MgScAg2 (space group Fm-3m) was studied in HSE06, where its unit-cell volume equals 307.8 Å³, its number of formula units Z equals 4 and its volume per atom equals 19.24 Å³. Within PBEsol, TiPtSi (space group F-43m) is found to have a unit-cell volume (Z = 4) of 198.9 Å³ and a volume per atom of 16.57 Å³. the Au-Cu-Zn compound Au<sub>2</sub>CuZn (space group P4/mmm) was studied in PBEsol, where its unit-cell volume (Z = 1) equals 58.87 Å³ and its volume per atom equals 14.72 Å³. Within PBE, In<sub>2</sub>AsSb (space group P-4m2) is found to have a unit-cell volume of 133.3 Å³ and a number of formula units Z of 1.